formula  space group  method  result
molybdenum carbide (Mo3C2)  C2/m  DFT (r2SCAN)  unit-cell volume 231.4 Å³; number of formula units Z 4; volume per atom 11.57 Å³
hafnium aluminum silicide (HfAl3Si)  Cmcm  DFT (r2SCAN)  volume of the conventional unit cell 2782 Å³; number of atoms in the cell 160; volume per atom 17.39 Å³
HfAu4  I4/m  HISS  volume of the unit cell 177.1 Å³; number of atoms in the cell 10; volume per atom 17.71 Å³
PdPtSTe  R3m  optB88-vdW  volume of the conventional unit cell (hexagonal axes) 252.3 Å³; number of formula units Z 3